Calculated properties

We ran r²SCAN on KYTe2 [P-3m1] and found that its effective mass of electrons is 0.60 mₑ.
We ran SCAN+rVV10 on In2Al2SbAs3 [Cm] and found that its effective mass of electrons is 0.07 mₑ.
When CsRb2UF6 [R3] is calculated with r²SCAN+U, the effective mass of electrons is 0.58 mₑ.
We ran r²SCAN+U+rVV10 on MnSn5Br12 [C2/m] and found that its effective mass of electrons is 0.52 mₑ.
We ran r²SCAN on KCN5O2 [Cc] (remark: doubtful) and found that its effective mass of electrons is 5.36 mₑ.
When C15H18INO [P-1] is calculated with r²SCAN+rVV10, the effective mass of electrons is 19.00 mₑ.
We ran r²SCAN on InZrTaO6 [P-31c] and found that its effective mass of electrons is 0.83 mₑ.
We ran HSE06+D3 on C18H10Cl2P2 [P2_1/c] and found that its effective mass of electrons is 2.88 mₑ.